Computed values

DFT-HSE06 run on monoclinic HfO₂ (space group P2₁/c, #14), Sr dopant on a Hf site complexed with a Zr dopant on a Hf site (remark: the host may rearrange around Sr_Hf–Zr_Hf(+2); the host may rearrange around Sr_Hf(+2)) finished: complex binding energy (energy released on pairing) for Fermi level at the host's own trapped hole's level = -0.42 eV